{"formula": "cesium selenide (Cs₂Se)", "sg": "Fm3̄m, No. 225", "xc": "HSE06 under pressure (with r²SCAN+rVV10's cells and pressures)", "HSE06 band gap volume deformation potential [eV]": -2.07, "HSE06 volume deformation potential of the minimum direct band gap [eV]": -3.80}
{"formula": "Rb₂ScGaCl₆", "sg": "Fm3̄m, No. 225", "xc": "HSE06 under pressure (with r²SCAN+rVV10's cells and pressures)", "HSE06 band gap volume deformation potential [eV]": 6.63, "HSE06 volume deformation potential of the minimum direct band gap [eV]": 6.63}